DFT results

1. BaLa3Al4Ge2 in No. 38, (001)-oriented surface: PET-MAD (on structures that it relaxed, not DFT) dissociative adsorption barrier of gas-phase NH3 (MLIP, on MLIP-relaxed structures) 0.00 eV, dissociation barrier of adsorbed NH3 (MLIP, on MLIP-relaxed structures) 0.74 eV